First-principles data

Task: estimate the HSE06 result for the (10-1) surface of CsVF4 (P2/c) (ending in 3 F over 2 V, from the bulk band edges).
Answer: surface IP 7.4 eV

Q: What does r2SCAN with HSE06 band edges give for a Ca antisite on the In site in Ca3In2Si3O12 (Ia-3d, No. 230)?
A: The (0/−) level relative to the valence band maximum is 1.47 eV and the (0/−) level's depth below the conduction band minimum is 4.19 eV.

Task: estimate the r2SCAN+rVV10 with HSE06 band edges result for C2/m In2Ge2O7(110) on Fm-3m K2SiF6(111).
Answer: valence band offset of In2Ge2O7 with respect to K2SiF6 1.64 eV and conduction band offset of In2Ge2O7 with respect to K2SiF6 -4.69 eV

Q: What does r2SCAN+rVV10 with HSE06 band edges give for F on the O site in C3H12NNaO8P2 (P-1, No. 2) (site 2i at 0.36 0.3 0.97, in equilibrium with the phases into which the crystal would decompose)?
A: The defect formation enthalpy with the Fermi energy at midgap is 0.92 eV.